Computed values

compound  symmetry  case  experiment  functional  remark  computed band gap [eV]
FeNi3Pt12  P4/mmm  -  -  r2SCAN  -  0.0
Zr6Au16Al7  Fm-3m, cubic  -  -  r2SCAN  -  0.0
antifluorite Mg2C  -  -  -  DD-r2SCANH  -  1.6
CaSc2O4  Pnma, orthorhombic  uniaxially strained by +3% along [010]  -  HSE06  -  5.2
Ru2TaVO8  Imm2, orthorhombic  (010) plane strained biaxially by -1.2%  -  HSE06  -  0.0
liberite (Li2BeSiO4)  -  -  -  r2SCAN  -  6.9
KPb2UBr8  P2/m, monoclinic  -  -  HSE06  -  2.2
ordered CsK0.5Rb0.5Se0.5S0.5  I212121, orthorhombic  -  -  HISS  -  3.1
Pb2CdSnTe4  Cccm, orthorhombic  -  -  BEEF-vdW  -  0.0
Cs3RhF7  P4/mbm, tetragonal  -  -  HSE06  -  2.1
S  Cmcm, orthorhombic  external pressure of 3 GPa  S (Fddd) at ambient pressure: band gap = 2.6 eV (300 K)  HSEsol  -  1.5
CuNi4S8  F-43m, cubic  -  -  HSE06  -  0.0
Sr2Ga2O5  C2/m, monoclinic  -  -  HSE06  -  4.3
hexagonal BaTiO3  P63/mmc, hexagonal  -  BaTiO3 (tetragonal, P4mm): band gap = 3.2 eV  r2SCANh  -  3.1
Sc2SeS2  Fddd  -  -  HSE06  -  1.6
SrNiH6  R-3m, rhombohedral  -  -  TASK  -  3.1
Hg2SnSe4  P212121, orthorhombic  -  -  r2SCAN+rVV10  -  0.4
Rb3UNp2S6  C2/m  -  -  r2SCAN+rVV10  -  0.1
V3O5F  Pc, monoclinic  -  -  HSE06  -  1.7
K4UO2(PO4)2  P42/nmc, tetragonal  -  -  G0W0 with spin-orbit coupling  -  6.2
La2TiO5  Pnma  -  -  HSE06  -  5.2
PbYBiZrO6  P4bm, tetragonal  -  -  HSE06  -  2.6
ErIrSi3  I4mm, tetragonal  -  -  HSE12s  -  0.0
MnSeS  C2/m, monoclinic  -  -  HSE06  -  0.0
Sm2InTe  P4/mmm, tetragonal  -  -  HSE06  4f levels left out  0.0
Sb2TeSe2  C2/m, monoclinic  -  -  HSEsol  -  0.3
Ba4AgSe3  Pmmm, orthorhombic  -  -  HSE06  -  0.0
Ag2SnSbSe4  P2/m  -3.6% biaxial strain in the (001) plane  -  LDA (VWN)  -  0.0
AgBiF4  P4/mmm, tetragonal  -  -  r2SCAN0  -  5.0
Sr2BeSb2  Ibam, orthorhombic  -  -  HSE06  -  0.8
KUBr6  C2/m, monoclinic  -  -  HSE06  -  2.8
Ir3Au  I4/mmm  on the lattice of Ir3Rh  -  r2SCAN  -  0.0